Simulation summary

crystal & space group & functional & remark & result \\
\hline
fredrikssonite (Mg₂MnO₂(BO₃)) & - & r2SCAN+U & - & unit cell volume 341.3 Å³; number of atoms in the cell 36 \\
VTiS₃Se & P3m1, No. 156 & SCAN+rVV10 & - & unit cell volume 115.1 Å³; number of atoms in the cell 6 \\
HgGa₂S₂ & P6̄m2, No. 187 & r2SCAN+rVV10 & - & unit cell volume (5 atoms) 118.0 Å³ \\
SbGaAlP3 & P3m1 & PBEsol & - & unit cell volume 139.1 Å³; number of formula units Z 1 \\
L21 MnNi₂Ga & - & HSE06 & doubtful & unit cell volume (16 atoms) 201.7 Å³; volume per atom 12.61 Å³ \\
Cu₂CdSiSeTe₃ & Cm, No. 8 & PET-MAD-S 1.6 (machine-learned potential) & - & unit cell volume 424.9 Å³; number of atoms in the cell 16 \\
PbSiF₆ & R3̄m, No. 166 & r2SCAN+rVV10 & - & unit cell volume (hexagonal axes) 284.4 Å³; number of formula units Z 3 \\
EuVS₄ & I4₁/amd, No. 141 & PBEsol & - & unit cell volume 584.5 Å³; number of formula units Z 4; volume per atom 24.35 Å³ \\
HfNbTi2C4 & P2/m & PET-OMat-S (machine-learned potential) & - & unit cell volume (8 atoms) 88.72 Å³ \\
YVGe₃ & P6₃/mmc, No. 194 & r²SCAN & - & unit cell volume (10 atoms) 185.1 Å³; volume per atom 18.51 Å³ \\
BiBr₃ & P2₁/c, No. 14 & vdW-DF2 & - & unit cell volume (Z = 2) 294.2 Å³; volume per atom 36.78 Å³ \\
Pb2CdHg3Se2Te4 & Cm & r²SCAN & - & unit cell volume 812.3 Å³; number of formula units Z 2 \\
NaIn₃ & Pm3̄m, No. 221 & rSCAN & - & unit cell volume (4 atoms) 100.3 Å³ \\
Zr₂AuIn & Pmmm, No. 47 & r²SCAN & - & unit cell volume 83.08 Å³; number of formula units Z 1 \\
Ni3AuGe6 & R-3m & PBE & - & unit cell volume (hexagonal axes) 487.2 Å³; number of atoms in the cell 30; volume per atom 16.24 Å³ \\
YSc3In2N6 & P2/m & rVV10 & - & unit cell volume 153.5 Å³; number of formula units Z 1 \\